Simulation summary

At the r2SCAN level, monoclinic CoFeGe4Y2 in C2, #5 (C2 order) shows an E_f of -0.5 eV atom⁻¹.
According to r2SCAN, tetragonal MnZn5 in P4/mmm, #123 has an E_f of 0.0 eV atom⁻¹.
According to PBEsol, orthorhombic AlFeMn2V2 in Cmcm, #63 has an E_f of -0.1 eV atom⁻¹.
At the HSE06+D3(BJ) level, H2Hg2O3 in P-3m1 shows an E_f of -0.5 eV atom⁻¹.
According to r2SCAN, hexagonal Co3GaNb2 in P6_3/mmc, #194 has an E_f of -0.2 eV atom⁻¹.
According to r2SCAN, C15 CaNi2 has an E_f of -0.1 eV atom⁻¹.
According to r2SCAN, hexagonal Co3Ir in P6_3/mmc, #194 has an E_f of 0.0 eV atom⁻¹.
According to r2SCAN, RuCo2AlC in P4/mmm (remark: doubtful) has an E_f of -0.1 eV atom⁻¹.
At the HSEsol level, Heusler Ni2NbGa in Fm-3m shows an E_f of -0.4 eV atom⁻¹.
According to r2SCAN, Ba2SrY4O9 in R3 has an E_f of -3.5 eV atom⁻¹.
According to PBEsol, hexagonal N4Nb3Ta6Tl3 in P6_3/mcm, #193 has an E_f of -0.7 eV atom⁻¹.
At the SevenNet-l3i5 (machine-learned potential) level, trigonal AgCaPd2Zn2 in P-3m1, #164 shows an E_f of -0.5 eV atom⁻¹.
At the rVV10 level, monoclinic C8H4P2 in P2_1/c, #14 (remark: doubtful: it relaxed to a cell whose proportions differ from the given one's by over 8%) shows an E_f of 0.2 eV atom⁻¹.
According to r²SCAN+rVV10, KSi3P3 in Pbam has an E_f of -0.4 eV atom⁻¹.
At the SOGGA level, orthorhombic CuIrRuTa in Pmmm, #47 shows an E_f of -0.3 eV atom⁻¹.
At the TM level, Mn5Os in Amm2 (remark: doubtful: it includes the strain energy of another functional's geometry) shows an E_f of 0.1 eV atom⁻¹.
At the r2SCAN level, tetragonal Cu3Ge4La2Mg in P-4m2, #115 shows an E_f of -0.6 eV atom⁻¹.
According to LDA, trigonal GeS2Se2Ti in P3m1, #156 has an E_f of -0.8 eV atom⁻¹.
At the r²SCAN+SOC level, orthorhombic C3NNb4 in Fmm2, #42 shows an E_f of -0.5 eV atom⁻¹.
At the RPBE level, K2CuIn3Se6 in C2/c (remark: it relaxed far from the starting structure) shows an E_f of -0.7 eV atom⁻¹.
At the LDA level, orthorhombic NbNiTa in Ima2, #46 (remark: doubtful: it includes the strain energy of another functional's geometry) shows an E_f of -0.2 eV atom⁻¹.
At the PET-MAD-S 1.6 (machine-learned potential) level, hexagonal CdHgRb2Sb2 in P-6m2, #187 shows an E_f of -0.5 eV atom⁻¹.
According to PET-OMat-S (machine-learned potential), orthorhombic Ca2MgPt2 in Immm, #71 has an E_f of -0.9 eV atom⁻¹.
At the MS2 level, rhombohedral AsCa2I in R3m, #160 (remark: doubtful: it includes the strain energy of another functional's geometry) shows an E_f of -1.5 eV atom⁻¹.
At the r2SCAN level, Ca2MgIr4Ga3 in P-4m2 shows an E_f of -0.6 eV atom⁻¹.
At the PET-OMAD-S+D3(BJ) (machine-learned potential) level, hexagonal As2Ba3Sb in P-62m, #189 shows an E_f of -1.0 eV atom⁻¹.
At the HSE06 level, trigonal Cd2Pd in P-3m1, #164 shows an E_f of -0.3 eV atom⁻¹.
At the r2SCAN level, monoclinic Hf5O2 in C2/c, #15 shows an E_f of -1.6 eV atom⁻¹.
According to r2SCAN, tetragonal lanthanum oxybromide (LaOBr) in P4/nmm, #129 has an E_f of -3.3 eV atom⁻¹.
According to r2SCAN, triclinic BaGdO6SbSr in P-1, #2 has an E_f of -2.9 eV atom⁻¹.
At the r2SCAN level, monoclinic MgSi3 in P2_1/m, #11 shows an E_f of 0.0 eV atom⁻¹.
According to optB88-vdW, CsCl-type CdLa has an E_f of -0.3 eV atom⁻¹.